Computed values

According to r2SCAN, Ga4AlP2As3 (Cm) has a unit cell volume of 434.7 Å³, a number of atoms in the cell of 20 and a volume per atom of 21.74 Å³.
At the r2SCAN level, Ti2FeCoSi (Cm) shows a conventional cell volume (50 atoms) of 650.0 Å³.
According to PET-OMat-S (machine-learned potential), InGaAsSb (Cm) has a volume of the unit cell of 717.4 Å³ and a number of atoms in the cell of 24.
At the PBEsol level, the V-Co compound VCo2 (Immm) shows a cell volume (Z = 2) of 65.32 Å³.